First-principles data

Compound	Space group	Case	Functional	Remark	Energy of defect formation with the Fermi level at the gap centre [eV]
Cd3HgTe4	I-42m, No. 121	Vac_Cd, 2b site (0, 0, 0.5), under growth conditions most favorable to the defect	r²SCAN+rVV10 with HSE06 band edges	further charges may be stable	1.08
BaHfB2O6	R-3c, No. 167	F_O, growth conditions most conducive to defect formation	r²SCAN with HSE06 band edges	further charges may be stable	0.61
3R-ScAgO2	-	Vac_Sc, in equilibrium with the host's decomposition products	r²SCAN with HSE06 band edges	further charges may be stable	1.95
Cd2P6O17	P21/c, No. 14	Vac_O, 2a (0, 0, 0), allowed μi giving the lowest defect ΔHf	r²SCAN with HSE06 band edges	further charges may be stable; By its imaginary polar vibration the perfect crystal would distort at 0 K, and these numbers are for the undistorted form	0.91
MgB4	Pnma	C on B's site, site 4c at 0.22 0.25 0.85, in the growth that favours it most	r²SCAN with HSE06 band edges	further charges may be stable	1.55
Ba3Si2B6O16	P-1, No. 2	Be_B, most favourable growth environment for this defect, position 2i, (x, y, z) = (0.32, 0.76, 0.3)	r²SCAN with HSE06 band edges	-	-0.88
Sn2Ba3	P43212, No. 96	Vac_Ba, 4a (0.18, 0.18, 0), allowed μi giving the lowest defect ΔHf	r²SCAN with HSE06 band edges	-	1.06
K4(H2P2O7)2·H2O	C2/c, No. 15	Li_i, growth conditions most conducive to defect formation	r²SCAN with HSE06 band edges	further charges may be stable	1.19